Calculated properties

Ni2AgSn4 [R-3m] by DFT (PBEsol) -> volume of the conventional unit cell (hexagonal axes, 21 atoms) 408.7 Å³
ordered CdTe0.5Se0.25S0.25 [I-4] by r2SCAN meta-GGA -> volume of the conventional unit cell (16 atoms) 494.2 Å³, volume per atom 30.89 Å³
In2Ga2As3P [Cm] by DFT (PBEsol) -> cell volume 396.4 Å³, number of formula units Z 2
YScInN3 [Imm2] by DFT-LDA -> conventional cell volume (12 atoms) 149.1 Å³
zinc-blende GaP [F-43m] by DFT (PBEsol) -> unit cell volume 160.6 Å³, number of formula units Z 4
B2 ScPt [Pm-3m] by r2SCAN+rVV10 -> conventional cell volume 35.04 Å³, number of formula units Z 1, volume per atom 17.52 Å³
HfNbAu [P4/nmm] by r2SCAN meta-GGA -> cell volume 113.2 Å³, number of formula units Z 2
LiSr2ReN4 [I-4] by DFT (PBE) -> conventional cell volume 248.6 Å³, number of formula units Z 2
SrPb2Se3 [Immm] by DFT-LDA -> conventional cell volume 336.5 Å³, number of formula units Z 2
Ga2AlP3 [I-4m2] by GFN1-xTB (tight binding) -> conventional cell volume (Z = 2) 265.3 Å³, volume per atom 22.10 Å³
α-ThSi2-type LaSi2 [I41/amd] by HSE06 hybrid DFT -> volume of the unit cell (12 atoms) 260.0 Å³, volume per atom 21.66 Å³
MgTi3N4 [Cmmm] by r2SCAN meta-GGA -> volume of the unit cell 152.5 Å³, number of atoms in the cell 16
La3SeO3 [R-3] by HSE06 hybrid DFT -> conventional cell volume (hexagonal axes, Z = 6) 911.9 Å³, volume per atom 21.71 Å³
Hg2SSe [P63mc] by DFT (PBE) -> unit cell volume 231.1 Å³, number of formula units Z 2
BiNbO4 [Pnna] by DFT (PBE) -> volume of the conventional unit cell (24 atoms) 346.1 Å³
Ru6CoSi7 [P4/mmm] by DFT (PBEsol) -> unit cell volume 168.9 Å³, number of atoms in the cell 14
Ga3BN3As [P3m1] by r2SCAN meta-GGA -> volume of the conventional unit cell 96.26 Å³, number of atoms in the cell 8
Os2PtBe [P4mm] by r2SCAN meta-GGA -> unit-cell volume (4 atoms) 51.04 Å³
Ca2Au5Al2 [P4/mmm] by r2SCAN meta-GGA -> cell volume 182.9 Å³, number of formula units Z 1
MnAlF5 [Cmcm] by r2SCAN+U -> cell volume 338.2 Å³, number of formula units Z 4
Y2IrSi [Amm2] by PET-OMAD-S (machine-learned potential) -> unit-cell volume 171.2 Å³, number of formula units Z 2
NbPtSe2Te2 [P-3m1] by rVV10 -> unit cell volume 150.6 Å³, number of formula units Z 1
Au2InBi2 [P63/mmc] by r2SCAN meta-GGA -> unit cell volume (Z = 2) 263.1 Å³
MoRu3Al2 [P4/mmm] by PET-OMAD-S (machine-learned potential) -> unit cell volume 81.42 Å³, number of formula units Z 1
chalcopyrite CuGaSe2 by DFT-LDA -> conventional cell volume (16 atoms) 332.3 Å³
Zn6AlSn [R-3m] by PET-OMAD-S (machine-learned potential) -> cell volume (hexagonal axes, 24 atoms) 406.4 Å³
C3H8BrNPd [P21/c] by r2SCAN+rVV10 -> conventional cell volume (56 atoms) 594.7 Å³, volume per atom 10.62 Å³
AgSn2SbSe4 [C2/m] by HSEsol -> cell volume V (16 atoms) 394.2 Å³
CsK2Cu3P2 [R-3m] by r2SCAN meta-GGA -> unit-cell volume (hexagonal axes, 24 atoms) 589.7 Å³
Mg3NiO4 [Pm-3m] by HSE06 hybrid DFT -> unit cell volume 73.54 Å³, number of formula units Z 1, volume per atom 9.193 Å³
ScVO4 [Cmcm] by DFT-LDA -> cell volume V 298.7 Å³, number of formula units Z 4
LiCa2VN3 [C2/m] by r2SCAN+rVV10 -> unit cell volume (Z = 4) 360.9 Å³